First-principles data

1. V-Co compound V3Co5 (Cmmm, No. 65): PBEsol net magnetic moment 0.14 μB per formula unit
2. NdTaO4 (C2/c): PBE (remark: 4f moments left out) net magnetic moment 0.00 μB per formula unit
3. YCl2F (P63/mmc, No. 194): r2SCAN+rVV10 net magnetic moment 0.00 μB per formula unit
4. LiSr3Rh (P63/mmc): r2SCAN+rVV10 net magnetic moment 0.00 μB per formula unit
5. gallium aluminum iridium telluride GaAlIr2Te8 (P2, No. 3): r2SCAN+D4 net magnetic moment 0.00 μB per formula unit
6. Ni3(BO3)2 (Pnnm): PBE (remark: in its own antiferromagnetic order) net magnetic moment 0.00 μB per formula unit
7. CaCu3SnTc3O12 (R-3, No. 148): r2SCAN+U (remark: the magnetic order is undecided) net magnetic moment 0.00 μB per formula unit
8. LaAgAlTaO6 (F-43m, No. 216): r2SCAN net magnetic moment 0.00 μB per formula unit
9. Cu2TiO4 (P21/c): r2SCAN net magnetic moment 0.00 μB per formula unit
10. strontium ruthenium oxide Sr3RuO5 (Immm, No. 71): r2SCAN net magnetic moment 0.00 μB per formula unit
11. Ni-Pt compound Ni3Pt7 (P-1, No. 2): r2SCAN net magnetic moment 5.2 μB per formula unit
12. Sc6OsO12 (R-3): r2SCAN net magnetic moment 0.00 μB per formula unit
13. CeTe2I2 (C2/m): r2SCAN+rVV10 (remark: the magnetic order is undecided) net magnetic moment 0.00 μB per formula unit
14. titanium platinum antimonide Ti3Pt4Sb4 (I-42m, No. 121): r2SCAN net magnetic moment 0.00 μB per formula unit
15. ytterbium osmium boride YbOsB2 (Pnma, No. 62): r2SCAN net magnetic moment 0.00 μB per formula unit
16. lanthanum cobalt oxide (Imma, No. 74): WC (remark: another spin order may be lower) net magnetic moment 1.28 μB per formula unit
17. Sc-Zr-Zn compound ScZr5Zn4 (P4/mmm, No. 123): r2SCAN net magnetic moment 0.81 μB per formula unit
18. U3Si2 (P4/mbm): r2SCAN net magnetic moment 0.00 μB per formula unit
19. Li-Pt-Cu compound LiPt2Cu2 (R-3m, No. 166): r2SCAN net magnetic moment 0.00 μB per formula unit
20. iron ditelluride (P-3m1, No. 164): rev-vdW-DF2 (remark: not the ground state) net magnetic moment 1.03 μB per formula unit
21. K-Sr-Ga compound KSr2Ga6 (P6/mmm, No. 191): r2SCAN net magnetic moment 0.00 μB per formula unit
22. zirconium carbide Zr9C8 (P-31m, No. 162): r2SCAN net magnetic moment 0.00 μB per formula unit
23. RbAuSe3 (C2/c): r2SCAN+rVV10 net magnetic moment 0.00 μB per formula unit
24. bismuth titanate (Pc, No. 7): r2SCAN net magnetic moment 0.00 μB per formula unit
25. half-Heusler ZrPtPb: r2SCAN net magnetic moment 0.00 μB per formula unit
26. lead aluminate (Ama2, No. 40): HSE06 net magnetic moment 0.00 μB per formula unit
27. yttrium iron aluminum oxide Y2FeAlO6 (Fm-3m, No. 225): LDA (remark: another spin order may be lower) net magnetic moment 1.0 μB per formula unit
28. lithium nickel fluoride LiNiF3 (R-3, No. 148): r2SCAN+U net magnetic moment 0.00 μB per formula unit
29. Fe4Ga (I4/m): r2SCAN net magnetic moment 10.4 μB per formula unit
30. Fe-Co-Al compound FeCo3Al2 (P4/mmm, No. 123): r2SCAN net magnetic moment 5.24 μB per formula unit
31. barium carbonate (P63mc, No. 186): r2SCAN net magnetic moment 0.00 μB per formula unit
32. Ti2Co (I4/mmm): LDA (VWN) net magnetic moment 0.00 μB per formula unit